| crystal | symmetry | method | remark | result |
|---|---|---|---|---|
| Mn5Si3 | P6_3/mcm, No. 193 | DFT (PBEsol) | - | total magnetic moment 0.30 μB/formula unit |
| CsGd2Ag3Te5 | Cmcm, No. 63 | r²SCAN+rVV10 | - | total magnetic moment 0.00 μB per formula unit |
| V6Ni16P7 | Fm-3m, No. 225 | DFT (PBE) | another spin order may be lower | net magnetic moment 8.93 μB/formula unit |
| Ni3Al4Ge3 | Im-3m, No. 229 | r2SCAN meta-GGA | - | total magnetic moment 0.00 μB per formula unit |